First-principles data

m-HfO2, La_Hf–Nb_Hf complex by HSE06 hybrid DFT (remark: the host may rearrange around La_Hf(+2)) -> binding energy for Fermi level at the host's own trapped hole's level (energy released on pairing) 0.01 eV
HfZrO4 in #7, Al_Hf–Ga_Hf complex, chemically ordered alloy by HSE06 hybrid DFT (remark: the host may rearrange around Al_Hf–Ga_Hf(0)) -> binding energy for neutral defects (energy released on pairing) 1.69 eV
alpha-quartz SiO2 in #154, N_O–Cu_i complex by HSE06 hybrid DFT -> binding energy for N_O⁰ + Cu_i²⁺ ⇌ (N_O–Cu_i)²⁺ (energy released on pairing) 0.80 eV, binding energy for N_O⁰ + Cu_i⁺ ⇌ (N_O–Cu_i)⁺ (energy released on pairing) 1.48 eV, binding energy for N_O⁻ + Cu_i⁺ ⇌ (N_O–Cu_i)⁰ (energy released on pairing) 2.32 eV
β-Ga2O3 in C2/m, Fe on Ga's site next to In on Ga's site by r2SCAN meta-GGA -> binding energy for Fe_Ga⁺ + In_Ga⁰ ⇌ (Fe_Ga–In_Ga)⁺ (energy released on pairing) 0.00 eV, binding energy for Fe_Ga⁰ + In_Ga⁰ ⇌ (Fe_Ga–In_Ga)⁰ (energy released on pairing) 0.00 eV, binding energy for Fe_Ga⁻ + In_Ga⁰ ⇌ (Fe_Ga–In_Ga)⁻ (energy released on pairing) 0.02 eV